{"formula": "Mn2NbV3O12", "sg": "#12", "xc": "HSE06", "highest Mn on-site moment magnitude within atom-centered spheres [μB]": 4.15, "highest V on-site moment magnitude within atom-centered spheres [μB]": 0.12}